DFT results

At the r²SCAN+rVV10 level, YCdPSe (P3m1) shows a calculated least direct gap of 2.12 eV. According to DFT-HSE06, NaIn2GaF6 (Fm-3m) has a calculated least direct gap of 4.08 eV and a calculated band gap with spin-orbit coupling of 4.06 eV. At the r²SCAN+rVV10 level, Rb2CeNp2S6 (C2/m) shows a calculated least direct gap of 0.27 eV. At the r²SCAN+U+rVV10 level, CsNiRuCl$_6$ (P312) shows a calculated least direct gap of 0.64 eV. At the DFT-HSE06 level, CuMgPu$_2$O$_8$ (Cmmm) shows a calculated least direct gap of 2.26 eV. According to DFT-HSE06, CaMnSe2 (P-4m2) has a calculated least direct gap of 3.39 eV. According to LC-ωPBE, Ba$_2$In$_2$Se$_5$ (Pbca) (geometry: r2SCAN-rVV10) has a calculated least direct gap of 6.98 eV. According to DFT-HSE06, AsSe2 (C2) has a calculated least direct gap of 2.18 eV.